Within TASK, Al2TeSe4 (I4/m) (+1% biaxial strain in the (001) plane) is found to have a calculated band gap E_g of 2.14 eV. A Sb dopant on a Sn site (SbSn) in stannic sulfide (SnS2) (R-3m) (site 3a at 0 0 0, in the growth that favours it most) was studied in r2SCAN+rVV10 with HSE06 band edges, where its E_form (E_F at midgap) equals 0.18 eV. Rb3Pm2DyO6 (C2/m) was studied in r²SCAN (remark: 4f levels left out), where its energy above the convex hull equals 3 meV atom⁻¹ and its density equals 6.18 g/cm^3. Co4InO8 (C2/m) was studied in r2SCAN+U shifted to the HSE06 gap, where its calculated absorption edge offset above E_g equals 0.10 eV, its direct absorption onset at α = 10 μm⁻¹ equals 2.43 eV, its direct-transition absorption coefficient α(589 nm) equals 0.00 per μm and its theoretical maximum power conversion efficiency of a 0.5 μm thick solar cell from direct absorption equals 16.3 %. Na2SiN2 (Pbcn) was studied in r²SCAN, where its energy above the convex hull equals 0.0 meV atom⁻¹, its E_coh equals 4.05 eV per atom and its density equals 2.74 g/cm^3. Within r²SCAN, NdScSi (I4/mmm) is found to have a ΔE_f of -0.57 eV per atom. Within PET-OMat-S (machine-learned potential), Sc2Ni2Sn (Cmmm) is found to have a polycrystalline shear modulus in the Voigt-Reuss-Hill approximation of 45.08 GPa, an E_VRH of 116.6 GPa, a Poisson's ratio from the Hill-averaged bulk and shear moduli of 0.293, an isotropic aggregate V_P of 4.992 km/s, a polycrystalline shear wave velocity of 2.701 km/s and a Debye temperature derived from elastic moduli of 345.5 K. VCuGaAl (Pmmm) was studied in r²SCAN, where its ΔE_f equals -0.26 eV per atom.